Within EAM (force field), δ-Al3Ni2 (space group P-3m1) is found to have a conventional cell volume (5 atoms) of 67.15 Å³ and a volume per atom of 13.43 Å³.
orthorhombic WMoRuIr$_{5}$ (space group Pmm2) was studied in r2SCAN, where its conventional cell volume equals 115.6 Å³ and its number of atoms in the cell equals 8.
Within r2SCAN+rVV10, monoclinic CuMgNi$_{3}$O$_{5}$ (space group C2/m) is found to have a conventional cell volume (Z = 4) of 366.8 Å³.
Within r2SCAN+rVV10, trigonal Pb$_{2}$Bi$_{2}$Te$_{5}$ (space group P-3m1) is found to have a conventional cell volume of 313.0 Å³ and a number of atoms in the cell of 9.
tetragonal PbMoF$_{6}$ (space group I4/m) was studied in r2SCAN, where its conventional cell volume (16 atoms) equals 328.6 Å³ and its volume per atom equals 20.53 Å³.
LuPd2Sn (space group Fm-3m) was studied in r2SCAN, where its conventional cell volume equals 296.2 Å³ and its number of formula units Z equals 4.
Within HSE06, tetragonal Hf$_{5}$Se$_{4}$ (space group I4/m) is found to have a conventional cell volume of 381.3 Å³ and a number of formula units Z of 2.
monoclinic Ba$_{3}$Ag$_{4}$Ge$_{2}$ (space group C2/m) was studied in r2SCAN, where its conventional cell volume (18 atoms) equals 528.5 Å³.